Calculated properties

Formula; Symmetry; Functional; Result
P2/c GdTaO4(010)/P2/c LuTaO4(010) stack; -; r2SCAN+rVV10; "work of separation (WoS) 2.11 J/m2; minimum atom–atom distance between film and substrate 2.29 angstrom; interfacial dipole -0.376 eV"
Ga3Rh2RuSc3; P-62m; DFT-r2SCAN; "average QTAIM atomic volume of Sc 10.6 Å³; average QTAIM atomic volume of Ru 20.5 Å³; average QTAIM atomic volume of Rh 23.1 Å³; average QTAIM atomic volume of Ga 16.6 Å³"